First-principles data

DFT (PBE) gives Y2La4O9 (#12) a conventional cell volume (30 atoms) of 483.3 Å³.